DFT results

Within r²SCAN with HSE06 band edges, Cu<sub>2</sub>O<sub>4</sub>W (P-1, #2) is found to have a p-type Fermi-level pinning energy relative to the valence band maximum of -0.03 eV and an n-type doping limit below the CBM of 1.12 eV.